DFT results

1. Bi2 Mg1 in C2/m, #12: r²SCAN+rVV10 enthalpy of formation -0.1 eV atom⁻¹
2. Cd5 Hg1 S1 Te5 in Pmm2, #25: DFT (r2SCAN) calculated minimum direct band gap 0.716 eV
3. C10H10F2S2 in P-1, #2: r²SCAN+rVV10 Pugh ratio (K/G) 2.12, longitudinal sound velocity 3.47 km/s, shear wave velocity 1.87 km/s, v_m 2.08 km/s, Debye temperature T_D 288 K, theoretical minimum κ_L 0.86 W/m·K
4. double perovskite La2ZnTiO6, vanadium-on-zinc substitution: r²SCAN with HSE06 band edges (remark: further charges may be stable) charge-state transition level (2+/3+) referenced to the VBM 1.99 eV, charge-state transition level (2+/3+) under the CBM 2.70 eV, charge-state transition level (+/2+) referenced to the VBM 2.63 eV, charge-state transition level (+/2+) under the CBM 2.06 eV, charge-state transition level (0/+) referenced to the VBM 3.21 eV, charge-state transition level (0/+) under the CBM 1.48 eV